tetragonal BaTiO3 in P4mm, Ru on Ba's site
functional: HSE
remark: further charges may be stable; By its imaginary polar vibration the perfect crystal would distort at 0 K, and these numbers are for the undistorted form
transition level above valence band (0/-1): 2.93 eV
transition level below conduction band (0/-1): 0.42 eV